intermetallic SrAg5In2 in Immm, no. 71 by DFT (r2SCAN) -> quadrupole coupling size (In) 214 MHz, highest NQR line (In) 34.7 MHz
intermetallic Rh14CuZn in P4/mmm, no. 123 by DFT (r2SCAN) -> quadrupole coupling size (Zn) 1.37 MHz, highest NQR line (Zn) 0.411 MHz
Cu2Ge2AsP3 in C2 by DFT (r2SCAN) -> quadrupole coupling size (Ge) 4.55 MHz, highest NQR line (Ge) 0.733 MHz, field gradient Vzz (As) -11.9 ×10²¹ V/m², field gradient's asymmetry (As) 0.78, quadrupole coupling size (As) 89.4 MHz, highest NQR line (As) 49.0 MHz
NaSrVO4 in P21/c by DFT (r2SCAN) -> quadrupole coupling size (Sr) 30.2 MHz, highest NQR line (Sr) 4.87 MHz, field gradient Vzz (V) -1.94 ×10²¹ V/m², field gradient's asymmetry (V) 0.23, quadrupole coupling size (V) 2.44 MHz, highest NQR line (V) 0.519 MHz